Simulation summary

Ga₂PtRh₃ (P2/m) / PBEsol+DMFT / electronic specific heat coefficient Cel/T: 11.184 mJ/(mol K²)
BaCuO2 (P4/mmm) / r2SCAN+U, harmonic, at constant volume / r2SCAN+U harmonic constant-volume heat capacity at 298 K: 88.0 J/(mol K)
FeB (I4₁/amd) / PBEsol+DMFT / electronic specific heat coefficient Cel/T: 19.786 mJ/(mol K²) [expt.: FeB (Pnma): Sommerfeld coefficient 10.33 mJ/(mol K²)]
PtZnTi₄ (Cmmm) / PBEsol+DMFT / electronic specific heat coefficient Cel/T: 12.720 mJ/(mol K²)
MgCu6Zn5 (P-3m1) / r2SCAN, quasi-harmonic to first order, at constant pressure, with the electrons' part, if any / Cp(300 K) from r2SCAN: 298 J/(mol K)
GaPdCoSr (Pmm2), 1/1 SL / PBEsol+DMFT / electronic specific heat coefficient Cel/T: 50.36 mJ/(mol K²)
Ga₂Pt₂ScCa (P3̄m1) / DFT-r2SCAN / formation energy relative to the convex hull: 19 meV/atom / cohesive energy: 4.91 eV per atom / DOS at EF: 0.56 per eV per atom / band value of the electronic specific heat coefficient: 7.92 mJ/(mol K²) / ρ: 8.80 g/cm3 / formation enthalpy with spin-orbit coupling: -1.041 eV per atom
Ag₂Mg₃Ca (P6₃/mmc) / DFT-r2SCAN / formation energy relative to the convex hull: 34 meV/atom / cohesive energy: 2.34 eV per atom / DOS at EF: 0.39 per eV per atom / band value of the electronic specific heat coefficient: 5.52 mJ/(mol K²) / ρ: 4.08 g/cm3
CuGa₂ with 3/14 substitution of Ga atoms by Al / DFT-r2SCAN / ΔV/V on formation from the elements: -5.98 % / formation energy (E_form): -0.0916 eV/atom / decomposition energy (compound minus competing phases): 0.021 eV/atom
GaNi₈B₂ (C2/m) / DFT-r2SCAN / formation energy relative to the convex hull: 82 meV/atom / cohesive energy: 4.97 eV per atom / DOS at EF: 0.59 per eV per atom / band value of the electronic specific heat coefficient: 15.3 mJ/(mol K²) / ρ: 8.49 g/cm3
YCu9In2 (R-3m) / DFT-r2SCAN / formation energy relative to the convex hull: 16 meV/atom / cohesive energy: 3.81 eV per atom / DOS at EF: 0.40 per eV per atom / band value of the electronic specific heat coefficient: 11.3 mJ/(mol K²) / ρ: 8.52 g/cm3
V₃Te (Pm3̄n) / DFT-PBEsol / lowest ω_opt(Γ) (< 0 if imaginary): 122.3 cm-1 / direction-averaged CLTE at 300 K: 8.225 ppm/°C / average Grüneisen parameter at 300 K: 1.798 / Cp at 300 K: 93.32 J/(mol K) / entropy at 298.15 K: 104.80 J/(mol K)
WMn2Si (Cmmm) / PBEsol+DMFT / electronic specific heat coefficient Cel/T: 4.248 mJ/(mol K²)
GaPt₆Ba₂B (R3̄m) / DFT-r2SCAN / formation energy relative to the convex hull: 38 meV/atom / cohesive energy: 5.45 eV per atom / DOS at EF: 0.39 per eV per atom / band value of the electronic specific heat coefficient: 9.2 mJ/(mol K²) / ρ: 13.03 g/cm3 / formation enthalpy with spin-orbit coupling: -0.689 eV per atom
Co₄AlNb (Pmma), 2/2 SL / PBEsol+DMFT / electronic specific heat coefficient Cel/T: 42.510 mJ/(mol K²)
C₁₂H₂₄CaCl₂N₆O₇ (C2) / r2SCAN+rVV10 / vibrational entropy at 50 K: 88 J/(mol K) / vibrational entropy at 100 K: 218 J/(mol K) / vibrational entropy at 200 K: 442 J/(mol K) / vibrational entropy at 298 K: 624 J/(mol K) / vibrational entropy at 600 K: 1092 J/(mol K) / vibrational entropy at 1000 K: 1555 J/(mol K)
Sc3S4 (I4/mmm) / r2SCAN, quasi-harmonic to first order, at constant pressure, with the electrons' part, if any / Cp(300 K) from r2SCAN: 160.3 J/(mol K)
Sb4Se3 (R-3m) / r2SCAN+rVV10 / heat capacity at constant volume (50 K): 91.7 J/(mol K) / heat capacity at constant volume (100 K): 142.8 J/(mol K) / heat capacity at constant volume (200 K): 165.2 J/(mol K) / heat capacity at constant volume (298 K): 170.1 J/(mol K) / heat capacity at constant volume (600 K): 173.6 J/(mol K) / heat capacity at constant volume (1000 K): 174.3 J/(mol K)
In₆LaSr (Pmm2) / DFT-r2SCAN / formation energy relative to the convex hull: 61 meV/atom / cohesive energy: 3.00 eV per atom / DOS at EF: 0.41 per eV per atom / band value of the electronic specific heat coefficient: 7.60 mJ/(mol K²) / ρ: 6.75 g/cm3
BiAgK₂ (Cmcm) / r2SCAN+rVV10 / vibrational entropy at 50 K: 46.0 J/(mol K) / vibrational entropy at 100 K: 98.4 J/(mol K) / vibrational entropy at 200 K: 162.4 J/(mol K) / vibrational entropy at 298 K: 201.2 J/(mol K) / vibrational entropy at 600 K: 270.4 J/(mol K) / vibrational entropy at 1000 K: 321.2 J/(mol K)
Al₄CoZr (Pmma) / DFT-r2SCAN / formation energy relative to the convex hull: 110 meV/atom / cohesive energy: 4.55 eV per atom / DOS at EF: 0.63 per eV per atom / band value of the electronic specific heat coefficient: 8.88 mJ/(mol K²) / ρ: 4.55 g/cm3
MoTi₃Hf₂N₆ (P3̄m1) / PBEsol+DMFT / electronic specific heat coefficient Cel/T: 13.38 mJ/(mol K²)
Mg3PdPt12 (P4/mmm) / DFT-r2SCAN / formation energy relative to the convex hull: 0.0 meV/atom / cohesive energy: 5.33 eV per atom / DOS at EF: 0.82 per eV per atom / band value of the electronic specific heat coefficient: 30.7 mJ/(mol K²) / ρ: 17.27 g/cm3 / formation enthalpy with spin-orbit coupling: -0.467 eV per atom
Sn₂Na₅ (R3̄m) / DFT-r2SCAN / heat capacity at constant volume (50 K): 83.3 J/(mol K) / heat capacity at constant volume (100 K): 137.9 J/(mol K) / heat capacity at constant volume (200 K): 163.8 J/(mol K) / heat capacity at constant volume (298 K): 169.4 J/(mol K) / heat capacity at constant volume (600 K): 173.6 J/(mol K) / heat capacity at constant volume (1000 K): 174.3 J/(mol K)